With r2SCAN+rVV10 with HSE06 band edges, we obtain for the Sr₃GeO(100) (Pnma)/BN(110) (F-43m) heterojunction a valence band offset (Sr₃GeO relative to BN) of 4.33 eV and a conduction band offset (Sr₃GeO relative to BN) of -0.801 eV.